First-principles data

* Hf2GeSiSe2 in P-4m2: r2SCAN cell volume 111.0 Å³, number of formula units Z 1
* Ba3Tb2P4S16 in Pbcn: AM05 volume of the conventional unit cell (100 atoms) 2495 Å³, volume per atom 24.95 Å³
* Cu3Zn2Al3 in R-3m: r2SCAN cell volume V (hexagonal axes) 357.6 Å³, number of atoms in the cell 24, volume per atom 14.90 Å³
* Sc3SiTe2 in C2/m: r2SCAN unit-cell volume (Z = 4) 574.3 Å³